Computed values

Pd₂Te₃S (space group #8)
functional: r2SCAN+rVV10
unit cell volume: 274.7 Å³
number of formula units Z: 2

CrCo₂GaC (space group #123)
functional: DFT-r2SCAN
unit cell volume (Z = 1): 54.20 Å³